HSE06+D3 predicts that Ca2CuO3 in Immm, orthorhombic (remark: in its own antiferromagnetic order) has a magnetic moment per formula unit of 0.00 μB.
GGA-PBEsol predicts that WNb2Mo3Co7 in R3m, rhombohedral (remark: another spin order may be lower) has a total spin moment per formula unit of 1.73 μB.
HSE gives BaGdO3 in R-3c, rhombohedral (remark: the magnetic order is undecided) a magnetic moment per formula unit of 6.0 μB.
HSE predicts that V4O7 in P-1, triclinic (remark: in its own antiferromagnetic order) has a magnetic moment of 0.00 μB/formula unit.
r²SCAN gives Ca2Dy2Ti2TaNbO8N4 in P1, triclinic (remark: 4f moments left out) a total magnetic moment of 0.00 μB/formula unit.
r2SCAN+rVV10 predicts that CsIn3F6 in Fm-3m, cubic has a net magnetic moment per formula unit of 0.00 μB.
PBEsol+SOC gives ScNbMn2 in P4/mmm (remark: another spin order may be lower) a magnetic moment per formula unit of 1.36 μB.
r²SCAN gives Sc3Ga5TaO14 in P321 a total magnetic moment of 0.00 μB/formula unit.
r²SCAN gives Na2CuP4O12 in C2/c, monoclinic (remark: the magnetic order is undecided) a net magnetic moment of 1.00 μB per formula unit.
r²SCAN gives CuIr3Ni2 in P3m1 (remark: another spin order may be lower) a net magnetic moment of 1.94 μB per formula unit.
r²SCAN predicts that MgAl2SnP4 in I-4 has a magnetic moment of 0.00 μB/formula unit.
r²SCAN gives LaPrMn4Si4 in P4/mmm, tetragonal (remark: 4f moments left out) a net magnetic moment of 0.00 μB/formula unit.